| compound | symmetry | functional | result |
|---|---|---|---|
| monoclinic CrYTlBr6 | C2 | r2SCAN+U+rVV10 | calculated E_g^dir 1.42 eV; bandgap calculated with spin–orbit coupling (SOC) 1.37 eV |
| hexagonal ScHS | P-6m2 | HSE06 | calculated E_g^dir 1.71 eV; bandgap calculated with spin–orbit coupling (SOC) 1.70 eV |
| tetragonal CdRb2GeTe4 | I-42m | HSE06 | calculated E_g^dir 1.64 eV |
| ScAlN2 | R-3m | HSE06 | calculated E_g^dir 3.87 eV |